Computed values

Na₄LiOsO₆ [C2/m, no. 12] was studied in r²SCAN, where its electron density of states mass equals 9.0 m_e, its effective density of conduction states at 300 K equals 6.7e+20 per cm³, its distance to the next conduction band of its spin equals 0.03 eV, its hole mass equals 10 m_e, its hole density of states mass equals 13 m_e and its effective density of valence states at 300 K equals 1.2e+21 per cm³. NiMn2Te2 [Ibam] was studied in r2SCAN+rVV10, where its electron density of states mass equals 5.1 m_e, its effective density of conduction states at 300 K equals 2.9e+20 per cm³, its distance to the next conduction band of its spin equals 0.01 eV, its hole mass equals 0.51 m_e, its hole density of states mass equals 0.80 m_e and its effective density of valence states at 300 K equals 1.8e+19 per cm³.